Simulation summary

PbHgSTe (R3m, no. 160) was studied in B3PW91, where its unit cell volume (hexagonal axes) equals 430.2 Å³ and its number of atoms in the cell equals 12. Within SevenNet-l3i5 (machine-learned potential), NiMnP4 (P2/m, no. 10) is found to have a conventional cell volume of 80.07 Å³ and a number of formula units Z of 1.